Simulation summary

NaNO₂ (space group Imm2) by r2SCAN -> cell volume (Z = 2) 102.3 Å³, volume per atom 12.79 Å³
Ni₃Au₃Sn₂ (space group R3̄m) by PBEsol -> unit cell volume (hexagonal axes) 380.1 Å³, number of atoms in the cell 24, volume per atom 15.84 Å³